Crystal  Symmetry  Method  Real part of the relative permittivity at 633 nm  Imaginary permittivity ε″ at 633 nm
CaYAuSi3  Fmmm  DFT (r2SCAN)  9.2  16
ScMgPdAg  F-43m  DFT (r2SCAN)  -4.9  6.4
MgSb3  Pmm2  r2SCAN+rVV10  3.9  23
La3SbP2  Immm  r2SCAN+rVV10  8.3  8.7
Pt3AuZn2  P4/mmm  DFT (r2SCAN)  -6.9  20
Ca3Ni2Al7  R-3m  DFT (r2SCAN)  -2.2  14
YHfCu6  Pmm2  DFT (r2SCAN)  -3.7  15
YPdAu2  Pmmn  DFT (r2SCAN)  0.05  14
Sr2Mg15Ag2  R-3m  DFT (r2SCAN)  -20  15
NbMn2B4  Immm  DFT (r2SCAN)  1.9  24
ScHf2Ru4Al  R-3m  DFT (r2SCAN)  8.4  12
AgZn4Ga  F-43m  DFT (r2SCAN)  -32  34
BaSrSb2As2  Pm  r2SCAN+rVV10  -3.3  16
La2Ni5Si4  Fmmm  DFT (r2SCAN)  2.7  12
Mg5InAl  C2/c  DFT (r2SCAN)  -34  22
La4SnPTe2  P2/m  r2SCAN+rVV10  6.3  6.4